Within DFT-r2SCAN, La2Au5Al3 [Ibam] is found to have a DOS at the Fermi level (SOC included) of 0.55 per eV per atom.